DFT results

| Formula | Symmetry | Method | Result |
|---|---|---|---|
| monoclinic Mn₃CuI₈ | C2/m, monoclinic | r2SCAN+U+rVV10 | average Cu Bader charge 0.61 e; average Mn Bader charge 1.21 e; average I Bader charge -0.53 e |
| rhombohedral Zn₂AuMg₄Ba | R3̄m, rhombohedral | DFT (r2SCAN) | average Ba Bader charge 1.10 e; average Mg Bader charge 1.27 e; average Au Bader charge -2.89 e; average Zn Bader charge -1.64 e |
| Sr4Nb2O9 | P1 | DFT (r2SCAN) | average Sr Bader charge 1.62 e; average Nb Bader charge 2.71 e; average O Bader charge -1.32 e |
| rhombohedral PaHBr₂ | R3m, rhombohedral | r2SCAN+rVV10 | average Pa Bader charge 1.92 e; average H Bader charge -0.62 e; average Br Bader charge -0.65 e |
| monoclinic Rh₂Ca₃Ge₄ | C2/m, monoclinic | DFT (r2SCAN) | average Ca Bader charge 1.38 e; average Rh Bader charge -0.88 e; average Ge Bader charge -0.59 e |
| tetragonal In₄CuAg₃Te₈ | P4̄, tetragonal | r2SCAN+rVV10 | average Ag Bader charge 0.13 e; average Cu Bader charge 0.24 e; average In Bader charge 0.82 e; average Te Bader charge -0.49 e |
| monoclinic RuCrCuO₆ | Cc, monoclinic | r2SCAN+U | average Cu Bader charge 1.33 e; average Cr Bader charge 2.07 e; average Ru Bader charge 2.19 e; average O Bader charge -0.93 e |
| orthorhombic BNH₂Br₂ | Cmc2₁, orthorhombic | r2SCAN+rVV10 | average B Bader charge 1.95 e; average N Bader charge -1.68 e; average H Bader charge 0.45 e; average Br Bader charge -0.59 e |
| hexagonal Sn₂ZnZr₆ | P6̄2m, hexagonal | DFT (r2SCAN) | average Zr Bader charge 0.95 e; average Zn Bader charge -1.97 e; average Sn Bader charge -1.85 e |
| tetragonal AcBaK₂F₈ | I4̄m2, tetragonal | DFT (r2SCAN) | average K Bader charge 0.90 e; average Ba Bader charge 1.73 e; average Ac Bader charge 2.49 e; average F Bader charge -0.75 e |
| Cu2CoCl4 | I-42m | r2SCAN+U | average Cu Bader charge 0.67 e; average Co Bader charge 1.19 e; average Cl Bader charge -0.63 e |
| Rb2HgF6 | Fm-3m | DFT (r2SCAN) | average Rb Bader charge 0.92 e; average Hg Bader charge 1.75 e; average F Bader charge -0.60 e |
| La2IrGe2 | C2/m | DFT (r2SCAN) | average La Bader charge 1.44 e; average Ir Bader charge -1.46 e; average Ge Bader charge -0.70 e |
| orthorhombic Sn₃ZnSr₂ | Pmm2, orthorhombic | DFT (r2SCAN) | average Sr Bader charge 1.38 e; average Zn Bader charge -0.30 e; average Sn Bader charge -0.82 e |
| tetragonal Ga₄Y₃La | P4/mmm, tetragonal | DFT (r2SCAN) | average La Bader charge 1.13 e; average Y Bader charge 1.46 e; average Ga Bader charge -1.38 e |
| rhombohedral AlIn₄Mg₂Ba | R3̄m, rhombohedral | DFT (r2SCAN) | average Ba Bader charge 1.21 e; average Mg Bader charge 1.33 e; average In Bader charge -1.01 e; average Al Bader charge 0.16 e |